DFT results

| formula | symmetry | system | theory | remark | result | experimental value |
|---|---|---|---|---|---|---|
| ordered GaAs0.4Sb0.6 | I-4m2 | +2.4% [110] uniaxial strain | HSE06 hybrid DFT | - | calculated minimum direct band gap 0.635 eV; E_strained − E_unstrained 3.307 meV/atom; axial stress under uniaxial loading (tensile positive) 1.827 GPa | - |
| CuPt2Ba | R-3m | - | r2SCAN meta-GGA | - | reflectance at a wavelength of 450 nm 44 %; reflectance at a wavelength of 550 nm 42 %; reflectance at a wavelength of 633 nm 48 %; reflectance at a wavelength of 650 nm 49 % | - |
| Al4Ni3Nb | Pm | - | MACE-MPA-0 (machine-learned potential) | - | average volume per atom 14 Å^3/atom | - |
| Au3Ba2 | Cmcm | - | r2SCAN meta-GGA | - | average volume per atom 31 Å^3/atom | - |
| Tc6Cs4S13 | C2/c | - | r²SCAN+rVV10 | - | minimum S–S interatomic distance 2.09 Å; shortest Tc–S distance 2.36 Å; shortest Cs–S distance 3.28 Å | - |
| Ca10P6O24Se | P-3 | electron transport | r²SCAN+SOC | - | Seebeck coefficient S at T = 600 K and doping concentration 1e+18 cm⁻³ -589 uV/K; Seebeck coefficient S at T = 600 K and doping concentration 1e+19 cm⁻³ -392 uV/K; Seebeck coefficient S at T = 600 K and doping concentration 1e+20 cm⁻³ -206 uV/K; Seebeck coefficient S at T = 600 K and doping concentration 1e+21 cm⁻³ -56 uV/K | - |
| Ag2Pd4Ba3 | C2/m | - | r2SCAN meta-GGA | - | elastic constant C44 19.2 GPa; elastic constant C55 16.6 GPa; elastic constant C66 13.6 GPa; elastic constant C15 -9.8 GPa; elastic constant C25 7.4 GPa; elastic constant C35 7.8 GPa | - |
| La2SSe2 | Immm | - | DFT (PBEsol) | - | Debye temperature Θ_D from the average sound velocity 176.7 K | - |
| Pt10WMn | C2/m | - | MACE-MPA-0 (machine-learned potential) | not the ground state | Hill shear modulus 82.90 GPa; E_Hill 224.2 GPa; frequency of the highest optical mode at Γ in the computed cell 197.7 cm⁻¹; ΔE_mix vs. Cmmm WPt5 and Cmmm MnPt5 -11.46 meV/atom; Poisson's ratio from the Hill-averaged bulk and shear moduli 0.352; v_L (polycrystal) 4.310 km/s | - |
| NaAgN2O6 | C2/c | - | r2SCAN meta-GGA | - | electron effective mass m* 1.80 m₀ | - |
| SnBi4Te7 | P-3m1 | - | r²SCAN+SOC | The undoped crystal's own electrons and holes change the coefficient by 10 μV/K or more up to 10¹⁹ per cm³ at 300 K, up to 10²⁰ at 600 K and up to 10²⁰ at 900 K, and the second set's often at heavier doping and lower temperature too. Those values, of which some even have their sign reversed, hang on the gap, and on giving electrons and holes the same relaxation time. r2SCAN usually makes a gap too narrow. HSE06 gives these bands a gap of 0.06 eV | intrinsic Seebeck coefficient along the a axis at room temperature 45 uV/K | - |
| Na4MnSbO6 | P1 | 121Sb Mössbauer spectrum | r2SCAN meta-GGA | - | chemical isomer shift of antimony with respect to InSb 7.36 mm/s; quadrupolar coupling constant at the Sb nucleus -2.99 mm/s; Sb-site V_zz 6.82 ×10²¹ V/m²; η of the EFG at Sb 0.30 | - |
| WCu2O5 | C2/m | - | r²SCAN+U | - | modulus of rigidity 20 GPa; Young modulus 55 GPa | - |
| Sn3Ga2 | I4/mmm | - | r2SCAN meta-GGA | - | average volume per atom 24 Å^3/atom | - |
| SnZrGe2 | P6_3/mmc | - | r2SCAN meta-GGA | - | average volume per atom 24 Å^3/atom | - |
| Al2CuSc | Cmcm | - | r2SCAN meta-GGA | - | Drude plasma frequency 3.29 eV; Fermi velocity v_F (rms) 3.83 ×10⁵ m/s; product of resistivity and mean free path 20.1 ×10⁻¹⁶ Ω m²; plasma frequency along the direction where it is lowest 2.82 eV; maximum plasma frequency 3.72 eV; resistivity–mean free path product along the best axis 15.4 ×10⁻¹⁶ Ω m² | - |
| HfO5C2 | R-3m | - | r²SCAN+rVV10 | - | ΔE_f -2.1 eV per atom | - |
| GaPt3 | - | (101)-oriented film, thickness ~9 Å, Pd replacing the outermost Pt atoms | HSE06 hybrid DFT | - | calculated bandgap 0.0 eV | - |
| K5H4F | R-3m | - | WC | - | onset energy of strong light absorption (abs. coeff. 10/μm) 3.596 eV; reflectivity at 589 nm 7.209 %; index of refraction at 589 nm 1.734; k at 589 nm 0.000; index of refraction at 193 nm 1.195; k at 193 nm 0.583 | - |
| α-tin(II) oxide | P4/nmm | - | DFT-LDA | - | ΔE_f -1.5 eV per atom | formation enthalpy = -68.4 kcal/mol, or -1.48 eV/atom (single crystal, 298 K) |
| HfNa2I6 | R-3 | - | r²SCAN+rVV10 | - | ΔE_f -1.2 eV per atom | - |
| Nb2Ta3B6 | Cmmm | - | r2SCAN meta-GGA | - | Nb-site V_zz 2.11 ×10²¹ V/m²; η of the EFG at Nb 0.82; magnitude of the Nb quadrupole coupling constant 16.3 MHz; highest nuclear quadrupole resonance frequency of niobium 2.57 MHz | - |
| Bi2S0.75Se2.25 | Pnma | random solid solution | r²SCAN+rVV10 | - | heat of mixing 5.1 meV/atom; mixing enthalpy interaction parameter 0.045 eV per shared site; ρ_calc 7.44 g cm⁻³; V/V_Vegard − 1 0.3 % | - |
| KBiVCl6 | P-31c | - | r²SCAN+U+rVV10 | - | convex hull distance ΔE_hull 27 meV/atom; ρ_calc 3.25 g cm⁻³; ΔH_f (incl. SOC) -1.504 eV per atom | - |
| Cu16AgLi | C2/m | - | HSE06 hybrid DFT | - | calculated bandgap 0.0 eV | - |
| melt-quenched amorphous SnAlWOx (Sn:Al:W = 59:22:19) | - | - | r²SCAN+rVV10 | a learned potential made the glass | harmonic lattice specific heat C_V at 500 K 0.464 J/(g K); harmonic lattice specific heat C_V at 600 K 0.482 J/(g K) | - |
| Co3CuS8 | R-3 | - | r2SCAN meta-GGA | - | electronic density of states at the Fermi level N(E_F) 0.31 per eV per atom | - |
| gamma-magnesium silver antimonide | - | - | r2SCAN meta-GGA | - | room-temperature resistivity 35 μΩ cm | - |
| PaAlCoO6 | P312 | - | r²SCAN+U | - | m_e* (∥ ab) 9.9 m₀ | - |
| Mn4CuZnN2 | Amm2 | - | r2SCAN meta-GGA | - | calculated bandgap 0.0 eV | - |
| KTlHgF6 | P312 | - | r2SCAN meta-GGA | - | K-site V_zz 0.27 ×10²¹ V/m²; η of the EFG at K 0.00; magnitude of the K quadrupole coupling constant 0.398 MHz; highest nuclear quadrupole resonance frequency of potassium 0.199 MHz; Tl-site V_zz 11.7 ×10²¹ V/m²; η of the EFG at Tl 0.00 | - |
| BeHg2MgTe4 | P-4m2 | - | HSE06 hybrid DFT | - | average volume per atom 31 Å^3/atom | - |